First-principles data

1. Ni2AlSi2Ge (space group P21): DFT-PBEsol cell volume V 159.5 Å³, number of formula units Z 2, volume per atom 13.29 Å³
2. Cs2ThCl5I (space group I4mm): DFT-PBEsol cell volume V 664.8 Å³, number of atoms in the cell 18
3. Sr7Bi3O2 (space group I4/mmm): DFT-r2SCAN unit cell volume (24 atoms) 726.2 Å³
4. Nb4N2PAs (space group P-6m2): DFT-HSE06 volume of the unit cell 108.5 Å³, number of formula units Z 1